Calculated properties

* Pd3AuBi (P2_1/m, No. 11): DFT (r2SCAN) energy above hull 23 meV/atom, cohesive energy 3.79 eV/atom, states at Fermi level 0.43 per eV per atom, unenhanced Sommerfeld coefficient 5.05 mJ/(mol K²), density 13.84 g/cm³, formation energy with spin-orbit coupling -0.142 eV/atom
* CH3NH3InCl3 (Pm): r2SCAN+rVV10 energy above hull 70 meV/atom, cohesive energy 3.43 eV/atom, states at Fermi level 0.07 per eV per atom, unenhanced Sommerfeld coefficient 2.2 mJ/(mol K²), density 2.60 g/cm³
* Ba3Ag2Sc2O5Te2 (I4/mmm), temperature: 300: self-consistent phonons (a learned potential corrected by r2SCAN, on DFT's structure as the potential relaxed it when warm) vibrational free energy at 300 K by SCPH in a potential corrected to r2SCAN -16.5 meV per atom, vibrational entropy at 300 K by SCPH in a potential corrected to r2SCAN 461 J/(mol K), temperature from which it is stable by SCPH in a potential corrected to r2SCAN 0.0 K, anharmonicity σ, without zero-point motion, at 300 K by SCPH in a potential corrected to r2SCAN 0.26
* Ag3AsSe4 (Pmn2_1, No. 31): r2SCAN, harmonic, at constant volume harmonic heat capacity at 298 K by r2SCAN 192.0 J/(mol K)
* Ni5Si (C2/m, No. 12), in the unit cell of Cu5Si: PBEsol+DMFT electronic heat capacity coefficient γ 34.410 mJ/(mol K²)
* magnesium diboride (I4_1/amd, No. 141): r2SCAN with the coupling to phonons Sommerfeld coefficient γ in r2SCAN 1.54 mJ/(mol K²) [measured: MgB2 (P6/mmm): Sommerfeld coefficient = 2.529 mJ/(mol K²) (polycrystal, specific heat)]
* PrOs4Sb12 (Im-3, No. 204): DFT (r2SCAN) (remark: 4f levels left out) energy above hull 0.0 meV/atom, states at Fermi level 0.58 per eV per atom, unenhanced Sommerfeld coefficient 23.1 mJ/(mol K²), density 9.55 g/cm³, formation energy with spin-orbit coupling -0.228 eV/atom [measured: Sommerfeld coefficient = 600 mJ/(mol K²) (filled skutterudite, approximate)]
* Co7Sn (Fm-3m): PBEsol+DMFT electronic heat capacity coefficient γ 83.52 mJ/(mol K²)